First-principles data

PdZn2 (P4/mmm) by PBEsol → G$_{Hill}$ 29.82 GPa, VRH-averaged elastic modulus E 81.87 GPa, ω$_{max}$(Γ) of the simulation cell 281.8 cm⁻¹, Poisson's ratio (Voigt–Reuss–Hill average) 0.372, longitudinal wave velocity of the polycrystalline aggregate 4.350 km/s, S-wave velocity of the polycrystalline material 1.961 km/s